With DFT-r2SCAN, we obtain for Pt2Te (space group P63/mmc) a net magnetic moment per f.u. of 0.00 μ_B. With DFT-PBE, we obtain for the copper magnesium telluride Cu2MgTe2 (space group P-3m1, trigonal) a net magnetic moment per f.u. of 0.00 μ_B. Calculations on the yttrium palladium hydride Y2Pd6H (space group Fm-3m, cubic) with DFT-r2SCAN yield a net magnetic moment per f.u. of 0.00 μ_B. Calculations on intermetallic LiPdSn (space group P63/mmc, hexagonal) with DFT-r2SCAN yield a net magnetic moment per f.u. of 0.00 μ_B. With DFT-PBEsol, we obtain for the zinc vanadium oxide ZnVO3 (space group Pnma, orthorhombic) (remark: other calculations of this phase find no net moment) a net magnetic moment per f.u. of 1.00 μ_B. Calculations on intermetallic MoMn4Ru3 (space group P-6m2, hexagonal) with DFT-r2SCAN (remark: the magnetic order is undecided) yield a net magnetic moment per f.u. of 0.12 μ_B. With r2SCAN+rVV10, we obtain for Hg4Al2GeTe5Br8 (space group I-4, tetragonal) a net magnetic moment per f.u. of 0.00 μ_B. Calculations on PbFe2I6 (space group C2/m) with PBEsol0 (remark: another spin order may be lower) yield a net magnetic moment per f.u. of 8.00 μ_B. With PBE+U, we obtain for Sr2FeSb2O8 (space group C2/m) a net magnetic moment per f.u. of 0.00 μ_B. With r2SCAN+rVV10, we obtain for BaCuTe2 (space group P4/nmm) a net magnetic moment per f.u. of 0.00 μ_B. Calculations on intermetallic Th3ZrNi4Sn4 (space group P-43m, cubic) with r2SCAN+rVV10 yield a net magnetic moment per f.u. of 0.00 μ_B. Calculations on intermetallic MnAg2Ga (space group P4/mmm, tetragonal) with mTASK yield a net magnetic moment per f.u. of 0.00 μ_B.